* LaGaOS2(0 1 1) surface (#57), terminated by GaS over La: r2SCAN γ_surf 0.70 J/m²
* CsCuSe4(0 1 2) surface (#19): r2SCAN (remark: may be polar) γ_surf 0.21 J/m²
* W3MoS8 (P-6m2), (0001) surface: r²SCAN+rVV10 γ_surf 0.20 J/m²
* Tl2Cu2GeTe4 (Fmm2), (100) surface: r2SCAN γ_surf 0.20 J/m²
* ZrMoGe (Pnma), (100) surface, 14.0 Å film: SCAN+rVV10 (remark: doubtful: it includes the strain energy of another functional's geometry) γ_surf 3.04 J/m²
* Mg2IrAl3(10-10) surface (#194), 4.5 Å film: MACE-MPA-0 (machine-learned potential) γ_surf 1.00 J/m²
* NiSbTe(0 0 1) surface (#198), 12.5 Å film: LDA (remark: doubtful: it includes the strain energy of another functional's geometry) γ_surf 0.70 J/m²
* Hf3Se(0 1 0) surface (#63): r2SCAN γ_surf 1.38 J/m²